[r2SCAN+SOC] C18H28Cl2F10P2Pd (P-1): magnitude of the valence-band spin splitting = 0.00 meV, valence-band spin-splitting strength αv = 0.00 eV Å, conduction band spin-splitting energy = 0.00 meV, CB spin-splitting coefficient α = 0.00 eV Å
[r2SCAN+SOC] beta-NaFeO2-type magnesium silicon nitride: magnitude of the valence-band spin splitting = 0.00 meV, conduction band spin-splitting energy = 0.00 meV